[r²SCAN] K2ZnP2O7 [P42/mnm]: isochoric heat capacity (50 K) = 48 J/(mol K), isochoric heat capacity (100 K) = 106 J/(mol K), isochoric heat capacity (200 K) = 170 J/(mol K), isochoric heat capacity (298 K) = 209 J/(mol K), isochoric heat capacity (600 K) = 263 J/(mol K), isochoric heat capacity (1000 K) = 284 J/(mol K)
[r²SCAN] Ag6 O4 Sr1 [Pnna, No. 52]: isochoric heat capacity (50 K) = 109 J/(mol K), isochoric heat capacity (100 K) = 165 J/(mol K), isochoric heat capacity (200 K) = 220 J/(mol K), isochoric heat capacity (298 K) = 245 J/(mol K), isochoric heat capacity (600 K) = 266 J/(mol K), isochoric heat capacity (1000 K) = 272 J/(mol K)
[r²SCAN] S1 Sb3 Sc5 [P63/mcm, No. 193]: isochoric heat capacity (50 K) = 59.4 J/(mol K), isochoric heat capacity (100 K) = 138.6 J/(mol K), isochoric heat capacity (200 K) = 195.3 J/(mol K), isochoric heat capacity (298 K) = 210.6 J/(mol K), isochoric heat capacity (600 K) = 220.5 J/(mol K), isochoric heat capacity (1000 K) = 223.2 J/(mol K)
[r2SCAN+rVV10] Cu1 H1 O5 Se1 Tl1 [P21/m, No. 11]: isochoric heat capacity (50 K) = 52.2 J/(mol K), isochoric heat capacity (100 K) = 88.2 J/(mol K), isochoric heat capacity (200 K) = 133.2 J/(mol K), isochoric heat capacity (298 K) = 161.1 J/(mol K), isochoric heat capacity (600 K) = 197.1 J/(mol K), isochoric heat capacity (1000 K) = 209.7 J/(mol K)
[r²SCAN] magnesium hexafluorostannate (MgSnF6) [R-3, No. 148]: isochoric heat capacity (50 K) = 29.6 J/(mol K), isochoric heat capacity (100 K) = 77.6 J/(mol K), isochoric heat capacity (200 K) = 135.2 J/(mol K), isochoric heat capacity (298 K) = 162.4 J/(mol K), isochoric heat capacity (600 K) = 188.8 J/(mol K), isochoric heat capacity (1000 K) = 195.2 J/(mol K)
[r2SCAN+rVV10] Rb2 S5 Si2 [C2/c, No. 15]: isochoric heat capacity (50 K) = 70.2 J/(mol K), isochoric heat capacity (100 K) = 120.6 J/(mol K), isochoric heat capacity (200 K) = 171.0 J/(mol K), isochoric heat capacity (298 K) = 193.5 J/(mol K), isochoric heat capacity (600 K) = 215.1 J/(mol K), isochoric heat capacity (1000 K) = 221.4 J/(mol K)
[r²SCAN] H6 Pt1 Rb2 [Fm-3m, No. 225]: isochoric heat capacity (50 K) = 54.0 J/(mol K), isochoric heat capacity (100 K) = 72.0 J/(mol K), isochoric heat capacity (200 K) = 94.5 J/(mol K), isochoric heat capacity (298 K) = 116.1 J/(mol K), isochoric heat capacity (600 K) = 162.9 J/(mol K), isochoric heat capacity (1000 K) = 192.6 J/(mol K)
[r2SCAN+U] As1 Ni1 O6 Sb1 [P-31c, No. 163]: isochoric heat capacity (50 K) = 16.2 J/(mol K), isochoric heat capacity (100 K) = 52.2 J/(mol K), isochoric heat capacity (200 K) = 116.1 J/(mol K), isochoric heat capacity (298 K) = 157.5 J/(mol K), isochoric heat capacity (600 K) = 203.4 J/(mol K), isochoric heat capacity (1000 K) = 216.0 J/(mol K)